DFT results

Compound, Method, Remark, Cell volume [Å³], Number of atoms in the cell
triclinic Ag₂Mo₂O₇, DFT (PBE), it relaxed far from the starting structure, 320.1, 22